Calculated properties

Compound & Space group & Method & Result \\
\hline
HfPSe & P4/nmm & r²SCAN+rVV10 & interband ε2 (0.5 eV) 13; interband ε2 (0.75 eV) 7.2; interband ε2 (1 eV) 6.9; interband ε2 (1.25 eV) 8.9; interband ε2 (1.5 eV) 9.4; interband ε2 (2 eV) 6.6 \\
In6GaBi2 & C2/m & r²SCAN+rVV10 & interband ε2 (0.5 eV) 215; interband ε2 (0.75 eV) 112; interband ε2 (1 eV) 68; interband ε2 (1.25 eV) 53; interband ε2 (1.5 eV) 45; interband ε2 (2 eV) 23 \\
SnLa$_3$ & I4/mmm & r2SCAN & interband ε2 (3 eV) 13; interband ε2 (5 eV) 7.6 \\
Ru$_3$GdB$_2$ & P6/mmm & r2SCAN & interband ε2 (3 eV) 15; interband ε2 (5 eV) 8.2 \\
SnTaSc & P4/nmm & r2SCAN & interband ε2 (3 eV) 13; interband ε2 (5 eV) 9.0 \\
Au$_2$RhCa$_4$ & R$\bar{3}$m & r2SCAN & interband ε2 (0.5 eV) 60; interband ε2 (0.75 eV) 66; interband ε2 (1 eV) 46; interband ε2 (1.25 eV) 18; interband ε2 (1.5 eV) 13; interband ε2 (2 eV) 15 \\
La3Al4Si6 & P-3m1 & r2SCAN & interband ε2 (3 eV) 17; interband ε2 (5 eV) 9.5 \\
Ag$_7$Sb & Fm$\bar{3}$m & r2SCAN & interband ε2 (3 eV) 5.7; interband ε2 (5 eV) 3.6 \\
Hf$_2$CeN$_4$ & Cmcm & r2SCAN & interband ε2 (0.5 eV) 0.01; interband ε2 (0.75 eV) 0.17; interband ε2 (1 eV) 1.2; interband ε2 (1.25 eV) 4.7; interband ε2 (1.5 eV) 7.4; interband ε2 (2 eV) 14 \\
Bi$_2$Pt$_7$MgP$_2$ & I4/mmm & r2SCAN & interband ε2 (0.5 eV) 84; interband ε2 (0.75 eV) 53; interband ε2 (1 eV) 41; interband ε2 (1.25 eV) 35; interband ε2 (1.5 eV) 36; interband ε2 (2 eV) 30 \\
Sn$_2$ZnMgSr & I$\bar{4}$m2 & r2SCAN & interband ε2 (3 eV) 18; interband ε2 (5 eV) 5.4 \\
CdRh$_3$Zr$_2$ & P$\bar{3}$m1 & r2SCAN & interband ε2 (3 eV) 16; interband ε2 (5 eV) 12 \\